We ran PBEsol+DMFT on monoclinic NiWS4 (P2/c, monoclinic) and found that its γ is 9.906 mJ/(mol K²).
When monoclinic La3Fe2Ge4 (C2/m, monoclinic) is calculated with PBEsol+DMFT, the γ is 26.640 mJ/(mol K²).
When orthorhombic Ni2InSn (Ama2, orthorhombic) (at 4 GPa) is calculated with PBEsol+DMFT, the γ is 4.696 mJ/(mol K²).
We ran PBEsol+DMFT on trigonal MgTiCu2Ga2 (P-3m1, trigonal) and found that its γ is 5.394 mJ/(mol K²).
When orthorhombic ZrRhNiCu (Pmmm, orthorhombic) (+3% uniaxial strain along [001]) is calculated with PBEsol+DMFT, the γ is 1.652 mJ/(mol K²).
We ran PBEsol+DMFT on shandite-type Pd3Tl2S2 and found that its γ is 7.637 mJ/(mol K²).
We ran PBEsol+DMFT on Sr2Ti2O5 (Pmmm) and found that its γ is 13.905 mJ/(mol K²).
We ran PBEsol+DMFT on tetragonal V4CrFe (P4/mmm, tetragonal) and found that its γ is 11.466 mJ/(mol K²).
When the (001) surface of layered perovskite Sr2RuO4 (I4/mmm) (12.7 Å film) is calculated with PBEsol+DMFT, the γ is 18.935 mJ/(mol K²).
We ran PBEsol+DMFT on tetragonal MnFeAl (P4/nmm, tetragonal) and found that its γ is 27.528 mJ/(mol K²).
We ran PBEsol+DMFT on rhombohedral Pd3Se2 (R32, rhombohedral) and found that its γ is 5.110 mJ/(mol K²).
We ran PBEsol+DMFT on trigonal Y2Pt3RhAl2 (P3m1, trigonal) and found that its γ is 8.872 mJ/(mol K²).